DFT results

Compound  Symmetry  Functional  Result
NaPtGa  Pnma, orthorhombic  DFT-r2SCAN  density 8.57 g cm⁻³; cohesive energy (E_coh) 3.77 eV per atom; density of states at the Fermi level 0.32 per eV per atom
RhSbO4  I41md  DFT-HSE06  calculated E_g 1.98 eV
LuMnPt  P-62m  DFT-r2SCAN  magnetization M 0.00 μB/atom
In2MoS2  P3m1  r2SCAN+rVV10  density 6.09 g cm⁻³; decomposition energy (negative if stable) 28 meV/atom; cohesive energy (E_coh) 4.06 eV per atom; density of states at the Fermi level 0.20 per eV per atom